DFT results

Formula & Symmetry & Theory & Result \\
\hline
monoclinic SrNi2(AsO4)2·2H2O & C2/m & r2SCAN+U & hole effective mass along b 3.0 m0; m_h* along [101] 5.7 m0; hole effective mass at 12° from [10−1] 7.5 m0 \\
monoclinic silver pyrosulfate (Ag2S2O7) & C2/m & r²SCAN & hole effective mass along b 1.1 m0; hole effective mass at 21° from [101] 1.4 m0 \\
Cs3DyF6 & C2/m & r²SCAN & valence-band hole effective mass at an angle of 16° to the reciprocal axis a* 4.1 m0; valence-band hole effective mass at an angle of 16° to c 14 m0; hole effective mass along b 15 m0 \\
monoclinic C10H10N4NiS4 & C2/c & r2SCAN+rVV10 & hole effective mass along b 3.6 m0; hole effective mass at 16° from [101] 11 m0; hole effective mass at 24° from [10−1] 17 m0 \\
orthorhombic thallium(I) thiocyanate (TlSCN) & Pbcm & r²SCAN & hole effective mass along b 0.57 m0; hole effective mass along the a axis 0.75 m0; c-axis hole mass m_h,c 0.95 m0 \\
C13H11CdCl2NO5 & P21 & r2SCAN+rVV10 & hole effective mass along b 11 m0; valence-band hole effective mass at an angle of 4° to c 12 m0; valence-band hole effective mass at an angle of 4° to the reciprocal axis a* 29 m0 \\
trigonal Li2SnI6 & P-31m & r2SCAN+rVV10 & hole effective mass in the ab plane 1.2 m0; c-axis hole mass m_h,c 2.7 m0 \\
Er2H2I3Cl & P3m1 & r2SCAN+rVV10 & hole effective mass in the ab plane 1.0 m0; c-axis hole mass m_h,c 3.1 m0 \\
monoclinic Tl3Nd2TbTe6 & C2/m & r2SCAN+rVV10 & effective mass of holes along c* 0.18 m0; hole effective mass along b 0.25 m0; hole effective mass along the a axis 0.25 m0 \\
monoclinic CaLaCoFeO6 & Pc & r2SCAN+U & effective mass of holes at 4° to the a-axis 0.44 m0; hole effective mass along b 0.56 m0; m_h* (4° from c*) 1.1 m0 \\
rhombohedral Zn2In2Se5 & R3m & r2SCAN+rVV10 & hole effective mass in the ab plane 0.54 m0 \\
PuBr2F & P63/mmc & r2SCAN+rVV10 & hole effective mass in the ab plane 14 m0 \\
tetragonal FePdBr4 & I-4 & r2SCAN+U+rVV10 & hole effective mass in the ab plane 5.4 m0; c-axis hole mass m_h,c 3.0 m0 \\
C16H17ClO6 & C2 & r2SCAN+rVV10 & hole effective mass along b 17 m0 \\
triclinic Ba2Fe(BO3)2 & P-1 & r2SCAN+U & m_h* along [110] 3.5 m0; hole effective mass at 3° from [011] 16 m0 \\
orthorhombic dicalcium ferrite (Ca2Fe2O5) & Pbam & r2SCAN+U & c-axis hole mass m_h,c 0.79 m0; hole effective mass along b 14 m0; hole effective mass along the a axis 17 m0 \\